r2SCAN+D4 predicts that Bi1 O1 Se1 [I4/mmm, #139] has a formation energy of -0.87 eV/atom.
r2SCAN with HSE06 band edges gives phosphorus on the silicon site in orthorhombic zinc silicon nitride [Pna2<sub>1</sub>, #33] a transition level above valence band (+1/0) of 4.80 eV and a transition level below conduction band (+1/0) of 0.05 eV.
r2SCAN+rVV10 gives C<sub>19</sub>H<sub>12</sub>BrN<sub>3</sub>O<sub>2</sub> [P-1, #2] an electron mass (at 6° from a) of 20 m_e.
r2SCAN gives Na3AlV2O8 [P-3m1] a distance to the next valence band of 0.07 eV.